Simulation summary

Fe3CoMnNi (P4mm) (+1.6% biaxial strain in the (001) plane, other dimensions held) was studied in rMS-RPBEl, where its density of electronic states g(E) within roughly 0.2 eV on either side of the Fermi level equals 1.012 states/eV per atom, its DOS spin polarization near EF equals -39.12 % and its max. atomic spin moment ms equals 2.956 μB.